Calculated properties

Crystal & Symmetry & Functional & Resistivity–mean free path product along the worst axis [×10⁻¹⁶ Ω m²] \\
\hline
Cr2B & Pnma & r2SCAN & 22.2 \\
Pt5PdTe12 & C2/m, monoclinic & r2SCAN+rVV10 & 43.8 \\
Al4Zn9Ba & I4/mcm, tetragonal & r2SCAN & 21.2 \\
Sn2AuBaAs & Cmcm, orthorhombic & r2SCAN+rVV10 & 37.8 \\
Pd3Ga2S2 & R-3m & r2SCAN & 25.0 \\
Ca3CuAg & P21/m & r2SCAN & 23.4 \\
Ti3TaFe & C2/m & r2SCAN & 28.2 \\
Ga8In3Ba3 & Immm, orthorhombic & r2SCAN & 32.3 \\